{"formula": "ReSTe", "sg": "F-43m", "xc": "PET-OMAD-S (machine-learned potential)", "unit cell volume (48 atoms) [Å³]": 1012}
{"formula": "T1-Mo₅Si₃", "xc": "r2SCAN+rVV10", "volume of the unit cell (Z = 4) [Å³]": 452.5, "volume per atom [Å³]": 14.14}
{"formula": "ordered Mg₀.₅Hg₀.₅Te", "sg": "I-42d", "xc": "PET-OMat-S (machine-learned potential)", "unit cell volume (16 atoms) [Å³]": 570.0}
{"formula": "Cu2HgTiS4", "sg": "I-42m", "xc": "PBEsol", "volume of the conventional unit cell [Å³]": 316.2, "number of atoms in the cell": 16, "volume per atom [Å³]": 19.76}
{"formula": "CuLuPbS₂Se", "sg": "Cmcm", "xc": "r2SCAN", "unit cell volume [Å³]": 533.0, "number of atoms in the cell": 24, "volume per atom [Å³]": 22.21}
{"formula": "C₆GeSi₅", "sg": "P3m1", "xc": "PBE", "volume of the unit cell (12 atoms) [Å³]": 129.3}
{"formula": "Fe₃Li₂O₅", "sg": "C2/m", "xc": "r2SCAN+U", "unit cell volume (Z = 2) [Å³]": 183.6, "volume per atom [Å³]": 9.180}
{"formula": "AlOsRuZr", "sg": "F-43m", "xc": "TM", "conventional cell volume [Å³]": 245.2, "number of formula units Z": 4}
{"formula": "Ru3RhCo6", "sg": "P3m1", "xc": "PBEsol", "remark": "doubtful", "cell volume V (10 atoms) [Å³]": 117.2}
{"formula": "CoPt3Ni2", "sg": "P4/mmm", "xc": "EAM (force field)", "conventional cell volume [Å³]": 76.20, "number of formula units Z": 1}
{"formula": "Al₂As₂GaP", "sg": "P3m1", "xc": "GFN1-xTB (tight binding)", "unit cell volume (Z = 1) [Å³]": 133.0, "volume per atom [Å³]": 22.16}
{"formula": "La₂O₂Sn", "sg": "I4/mmm", "xc": "r2SCAN+SOC", "cell volume [Å³]": 238.9, "number of formula units Z": 2}
{"formula": "Bi₂CaZn₂", "sg": "P-3m1", "xc": "r2SCAN", "volume of the unit cell (5 atoms) [Å³]": 137.0}
{"formula": "MoPRu", "sg": "P-62m", "xc": "PET-OMat-S (machine-learned potential)", "cell volume V (9 atoms) [Å³]": 123.4}
{"formula": "AgF₃Fe", "sg": "Pnma", "xc": "PBE+U", "volume of the unit cell [Å³]": 272.8, "number of atoms in the cell": 20}
{"formula": "BiIn₂S₄Sb", "sg": "P2/m", "xc": "LDA", "conventional cell volume [Å³]": 187.8, "number of formula units Z": 1}